DFT results

According to HSE06, CaAg<sub>2</sub>GeS<sub>4</sub> in I222, #23 (uniaxially strained by +0.75% along [100]) has a longest distance from Ca to its first shell of neighbours of 2.885 Å.